First-principles data

crystal; space group; theory; result
trigonal Sr3Fe2NbO9; P-3m1; r2SCAN+U; "modulus of elasticity in shear 88.0 GPa; E-modulus 225 GPa; Poisson's ratio 0.28; D_calc 5.55 g/cm^3; B 169 GPa; elastic anisotropy index Aᵁ 0.19"
Nb6FeRu; I4/mmm; DFT-r2SCAN; "modulus of elasticity in shear 63.2 GPa; E-modulus 171 GPa; Poisson's ratio 0.35; D_calc 8.89 g/cm^3; B 191 GPa; elastic anisotropy index Aᵁ 0.13"
Li2WO4(IV); -; DFT-r2SCAN; "modulus of elasticity in shear 31.1 GPa; E-modulus 82.5 GPa; Poisson's ratio 0.33; D_calc 6.04 g/cm^3; B 78.7 GPa; elastic anisotropy index Aᵁ 3.0"
Ca2Ni4AlSi3; P-4m2; DFT-r2SCAN; "modulus of elasticity in shear 51.0 GPa; E-modulus 133 GPa; Poisson's ratio 0.31; D_calc 4.63 g/cm^3; B 116 GPa; elastic anisotropy index Aᵁ 0.49"
rhombohedral Sr2CaPd9; R-3m; DFT-r2SCAN; "modulus of elasticity in shear 37.6 GPa; E-modulus 101 GPa; Poisson's ratio 0.34; D_calc 8.54 g/cm^3; B 107 GPa; elastic anisotropy index Aᵁ 0.17"
Nb6W5Al; Immm; DFT-r2SCAN; "modulus of elasticity in shear 86.8 GPa; E-modulus 231 GPa; Poisson's ratio 0.33; D_calc 12.3 g/cm^3; B 225 GPa; elastic anisotropy index Aᵁ 0.04"
orthorhombic HfGeS4; Cmc21; r2SCAN+rVV10; "modulus of elasticity in shear 23.6 GPa; E-modulus 57.3 GPa; Poisson's ratio 0.21; D_calc 4.86 g/cm^3; B 27.8 GPa; elastic anisotropy index Aᵁ 1.9"
LaMgRhSi2; I-4m2; DFT-r2SCAN; "modulus of elasticity in shear 62.6 GPa; E-modulus 158 GPa; Poisson's ratio 0.26; D_calc 5.68 g/cm^3; B 109 GPa; elastic anisotropy index Aᵁ 0.32"
trigonal NbCr2C2; P-3m1; DFT-PBEsol; "modulus of elasticity in shear 82 GPa; E-modulus 227 GPa"
hexagonal Re2RuOs; P-6m2; DFT-r2SCAN; "modulus of elasticity in shear 229 GPa; E-modulus 574 GPa"
orthorhombic PrYbSe3; Cmcm; r2SCAN+rVV10; "modulus of elasticity in shear 27.1 GPa; E-modulus 71.4 GPa; Poisson's ratio 0.32; D_calc 6.93 g/cm^3; B 64.7 GPa; elastic anisotropy index Aᵁ 0.54"
Y5ZrZn4; P4/mmm; DFT-r2SCAN; "modulus of elasticity in shear 33.0 GPa; E-modulus 84.0 GPa; Poisson's ratio 0.27; D_calc 5.57 g/cm^3; B 62.0 GPa; elastic anisotropy index Aᵁ 0.86"
orthorhombic Ca2ZnP2; Cmc21; r2SCAN+rVV10; "modulus of elasticity in shear 39 GPa; E-modulus 96 GPa"
rhombohedral Ti3Co4Zn; R-3m; DFT-r2SCAN; "modulus of elasticity in shear 92.7 GPa; E-modulus 235 GPa; Poisson's ratio 0.27; D_calc 7.28 g/cm^3; B 167 GPa; elastic anisotropy index Aᵁ 0.12"
ZnIn2TiO6; R3; DFT-r2SCAN; "modulus of elasticity in shear 56.6 GPa; E-modulus 148 GPa; Poisson's ratio 0.31; D_calc 6.30 g/cm^3; B 122 GPa; elastic anisotropy index Aᵁ 1.3"
triclinic CuC6O6S2F4·6H2O; P-1; r2SCAN+rVV10; "modulus of elasticity in shear 7.5 GPa; E-modulus 19.9 GPa; Poisson's ratio 0.32; D_calc 2.20 g/cm^3; B 12.6 GPa; elastic anisotropy index Aᵁ 5.7"